Calculated properties

ZnIn2SnO6 (zinc indium tin oxide) (space group P-6m2, no. 187)
functional: PBEsol
cell volume V: 127.4 Å³
number of atoms in the cell: 10

Ca2MgZn3O6 (calcium magnesium zinc oxide) (space group R3, no. 146)
functional: PBE
cell volume V (hexagonal axes): 503.2 Å³
number of formula units Z: 3